{"formula": "Fr4Rb3F8", "sg": "C2/m", "xc": "DFT-r2SCAN", "distance to the convex hull [meV atom⁻¹]": 72, "DOS at EF [per eV per atom]": 0.63, "bare Sommerfeld coefficient [mJ/(mol K²)]": 22.1, "ρ [g/cc]": 5.12, "spin-orbit-corrected formation energy per atom [eV atom⁻¹]": -2.596}
{"formula": "rhombohedral intermetallic BaIr", "sg": "R-3m", "xc": "r2SCAN+rVV10", "distance to the convex hull [meV atom⁻¹]": 37, "crystal binding energy relative to isolated atoms [eV atom⁻¹]": 5.16, "DOS at EF [per eV per atom]": 0.67, "bare Sommerfeld coefficient [mJ/(mol K²)]": 3.14, "ρ [g/cc]": 7.70, "spin-orbit-corrected formation energy per atom [eV atom⁻¹]": -0.257}
{"formula": "orthorhombic silver gold fluoride (Ag7AuF12)", "sg": "Immm", "xc": "DFT-r2SCAN", "distance to the convex hull [meV atom⁻¹]": 60, "crystal binding energy relative to isolated atoms [eV atom⁻¹]": 2.90, "DOS at EF [per eV per atom]": 0.20, "bare Sommerfeld coefficient [mJ/(mol K²)]": 9.4, "ρ [g/cc]": 6.35, "spin-orbit-corrected formation energy per atom [eV atom⁻¹]": -1.199}
{"formula": "Ti6IrZn5", "sg": "Cmmm", "xc": "DFT-r2SCAN", "distance to the convex hull [meV atom⁻¹]": 44, "crystal binding energy relative to isolated atoms [eV atom⁻¹]": 3.90, "DOS at EF [per eV per atom]": 0.56, "bare Sommerfeld coefficient [mJ/(mol K²)]": 15.8, "ρ [g/cc]": 7.38, "spin-orbit-corrected formation energy per atom [eV atom⁻¹]": -0.356}
{"formula": "monoclinic magnesium gold germanide (MgAu4Ge)", "sg": "C2/c", "xc": "DFT-r2SCAN", "distance to the convex hull [meV atom⁻¹]": 100, "crystal binding energy relative to isolated atoms [eV atom⁻¹]": 3.39, "DOS at EF [per eV per atom]": 0.28, "bare Sommerfeld coefficient [mJ/(mol K²)]": 4.02, "ρ [g/cc]": 13.83, "spin-orbit-corrected formation energy per atom [eV atom⁻¹]": -0.178}
{"formula": "orthorhombic scandium palladium germanide (Sc2Pd2Ge3)", "sg": "Cmcm", "xc": "DFT-r2SCAN", "distance to the convex hull [meV atom⁻¹]": 64, "crystal binding energy relative to isolated atoms [eV atom⁻¹]": 4.75, "DOS at EF [per eV per atom]": 0.51, "bare Sommerfeld coefficient [mJ/(mol K²)]": 8.40, "ρ [g/cc]": 7.04}
{"formula": "NbCrNi6", "sg": "Pmm2", "xc": "DFT-r2SCAN", "distance to the convex hull [meV atom⁻¹]": 23, "crystal binding energy relative to isolated atoms [eV atom⁻¹]": 4.85, "DOS at EF [per eV per atom]": 0.69, "bare Sommerfeld coefficient [mJ/(mol K²)]": 13.04, "ρ [g/cc]": 8.96}
{"formula": "tetragonal Al2Cu2PdRhTi2", "sg": "P-4m2", "xc": "DFT-r2SCAN", "distance to the convex hull [meV atom⁻¹]": 21, "crystal binding energy relative to isolated atoms [eV atom⁻¹]": 4.85, "DOS at EF [per eV per atom]": 0.64, "bare Sommerfeld coefficient [mJ/(mol K²)]": 12.08, "ρ [g/cc]": 7.20}
{"formula": "orthorhombic intermetallic Cu4Au3", "sg": "Immm", "xc": "DFT-r2SCAN", "distance to the convex hull [meV atom⁻¹]": 4, "crystal binding energy relative to isolated atoms [eV atom⁻¹]": 3.74, "DOS at EF [per eV per atom]": 0.28, "bare Sommerfeld coefficient [mJ/(mol K²)]": 4.55, "ρ [g/cc]": 14.2, "spin-orbit-corrected formation energy per atom [eV atom⁻¹]": -0.060}
{"formula": "orthorhombic Ba2Te2Se5", "sg": "Imma", "xc": "r2SCAN+rVV10", "distance to the convex hull [meV atom⁻¹]": 130, "crystal binding energy relative to isolated atoms [eV atom⁻¹]": 3.55, "DOS at EF [per eV per atom]": 0.22, "bare Sommerfeld coefficient [mJ/(mol K²)]": 4.68, "ρ [g/cc]": 4.87, "spin-orbit-corrected formation energy per atom [eV atom⁻¹]": -0.995}
{"formula": "monoclinic intermetallic IrCuGa3", "sg": "C2/m", "xc": "DFT-r2SCAN", "distance to the convex hull [meV atom⁻¹]": 58, "crystal binding energy relative to isolated atoms [eV atom⁻¹]": 4.21, "DOS at EF [per eV per atom]": 0.24, "bare Sommerfeld coefficient [mJ/(mol K²)]": 2.85, "ρ [g/cc]": 10.01, "spin-orbit-corrected formation energy per atom [eV atom⁻¹]": -0.292}
{"formula": "Y5Rh2Au", "sg": "I4/mcm", "xc": "DFT-r2SCAN", "distance to the convex hull [meV atom⁻¹]": 8, "crystal binding energy relative to isolated atoms [eV atom⁻¹]": 5.10, "DOS at EF [per eV per atom]": 0.60, "bare Sommerfeld coefficient [mJ/(mol K²)]": 11.36, "ρ [g/cc]": 7.22, "spin-orbit-corrected formation energy per atom [eV atom⁻¹]": -0.750}
{"formula": "La6AsP2Te3", "sg": "C2/m", "xc": "r2SCAN+rVV10", "distance to the convex hull [meV atom⁻¹]": 0.0, "crystal binding energy relative to isolated atoms [eV atom⁻¹]": 5.50, "DOS at EF [per eV per atom]": 0.43, "bare Sommerfeld coefficient [mJ/(mol K²)]": 12.1, "ρ [g/cc]": 6.07, "spin-orbit-corrected formation energy per atom [eV atom⁻¹]": -1.910}
{"formula": "MnHf5N6", "sg": "C2/m", "xc": "DFT-r2SCAN", "distance to the convex hull [meV atom⁻¹]": 30, "crystal binding energy relative to isolated atoms [eV atom⁻¹]": 7.02, "DOS at EF [per eV per atom]": 0.26, "bare Sommerfeld coefficient [mJ/(mol K²)]": 7.4, "ρ [g/cc]": 12.43, "spin-orbit-corrected formation energy per atom [eV atom⁻¹]": -1.704}
{"formula": "monoclinic intermetallic Ti4IrIn", "sg": "C2/m", "xc": "DFT-r2SCAN", "distance to the convex hull [meV atom⁻¹]": 66, "crystal binding energy relative to isolated atoms [eV atom⁻¹]": 5.15, "DOS at EF [per eV per atom]": 0.61, "bare Sommerfeld coefficient [mJ/(mol K²)]": 8.58, "ρ [g/cc]": 8.23, "spin-orbit-corrected formation energy per atom [eV atom⁻¹]": -0.439}
{"formula": "hexagonal intermetallic Sc2MnNi3", "sg": "P6_3/mmc", "xc": "DFT-r2SCAN", "distance to the convex hull [meV atom⁻¹]": 0.0, "crystal binding energy relative to isolated atoms [eV atom⁻¹]": 4.64, "DOS at EF [per eV per atom]": 0.53, "bare Sommerfeld coefficient [mJ/(mol K²)]": 7.56, "ρ [g/cc]": 6.26}
{"formula": "hexagonal ytterbium copper silicide (YbCuSi)", "sg": "P6_3/mmc", "xc": "DFT-r2SCAN", "distance to the convex hull [meV atom⁻¹]": 0.0, "crystal binding energy relative to isolated atoms [eV atom⁻¹]": 4.10, "DOS at EF [per eV per atom]": 1.56, "bare Sommerfeld coefficient [mJ/(mol K²)]": 11.04, "ρ [g/cc]": 7.88, "spin-orbit-corrected formation energy per atom [eV atom⁻¹]": -0.596}
{"formula": "Mg5Ir6Si", "sg": "Immm", "xc": "DFT-r2SCAN", "distance to the convex hull [meV atom⁻¹]": 31, "crystal binding energy relative to isolated atoms [eV atom⁻¹]": 5.14, "DOS at EF [per eV per atom]": 0.39, "bare Sommerfeld coefficient [mJ/(mol K²)]": 10.9, "ρ [g/cc]": 12.62, "spin-orbit-corrected formation energy per atom [eV atom⁻¹]": -0.447}
{"formula": "CeNiSnH", "sg": "Pnma", "xc": "DFT-r2SCAN", "distance to the convex hull [meV atom⁻¹]": 2, "crystal binding energy relative to isolated atoms [eV atom⁻¹]": 4.17, "DOS at EF [per eV per atom]": 0.53, "bare Sommerfeld coefficient [mJ/(mol K²)]": 5.00, "ρ [g/cc]": 7.86, "spin-orbit-corrected formation energy per atom [eV atom⁻¹]": -0.617}
{"formula": "rhombohedral lanthanum yttrium sulfide (LaYS2)", "sg": "R-3m", "xc": "DFT-r2SCAN", "distance to the convex hull [meV atom⁻¹]": 0.0, "crystal binding energy relative to isolated atoms [eV atom⁻¹]": 5.84, "DOS at EF [per eV per atom]": 0.48, "bare Sommerfeld coefficient [mJ/(mol K²)]": 4.52, "ρ [g/cc]": 5.22}
{"formula": "trigonal indium chromium telluride (In2CrTe4)", "sg": "P-3m1", "xc": "r2SCAN+rVV10", "distance to the convex hull [meV atom⁻¹]": 38, "crystal binding energy relative to isolated atoms [eV atom⁻¹]": 3.12, "DOS at EF [per eV per atom]": 0.30, "bare Sommerfeld coefficient [mJ/(mol K²)]": 4.90, "ρ [g/cc]": 5.71, "spin-orbit-corrected formation energy per atom [eV atom⁻¹]": -0.395}
{"formula": "tetragonal strontium palladium gold antimonide (Sr2Pd3AuSb4)", "sg": "P-4m2", "xc": "DFT-r2SCAN", "distance to the convex hull [meV atom⁻¹]": 31, "crystal binding energy relative to isolated atoms [eV atom⁻¹]": 3.72, "DOS at EF [per eV per atom]": 0.36, "bare Sommerfeld coefficient [mJ/(mol K²)]": 8.5, "ρ [g/cc]": 8.17, "spin-orbit-corrected formation energy per atom [eV atom⁻¹]": -0.772}
{"formula": "orthorhombic intermetallic Lu3Tl5", "sg": "Cmcm", "xc": "DFT-r2SCAN", "distance to the convex hull [meV atom⁻¹]": 13, "crystal binding energy relative to isolated atoms [eV atom⁻¹]": 3.17, "DOS at EF [per eV per atom]": 0.47, "bare Sommerfeld coefficient [mJ/(mol K²)]": 8.88, "ρ [g/cc]": 12.58, "spin-orbit-corrected formation energy per atom [eV atom⁻¹]": -0.301}
{"formula": "hexagonal intermetallic Cu6AuIn", "sg": "P-6m2", "xc": "DFT-r2SCAN", "distance to the convex hull [meV atom⁻¹]": 51, "crystal binding energy relative to isolated atoms [eV atom⁻¹]": 3.67, "DOS at EF [per eV per atom]": 0.25, "bare Sommerfeld coefficient [mJ/(mol K²)]": 4.72, "ρ [g/cc]": 10.74, "spin-orbit-corrected formation energy per atom [eV atom⁻¹]": -0.025}